DFT results

SrMgAu2 (space group P4/mmm), using the CaMgAu2 cell parameters by PBEsol => calculated band-gap energy 0.00 eV
NiTiWO6 (space group P-31c) by HSE06 => calculated band-gap energy 3.92 eV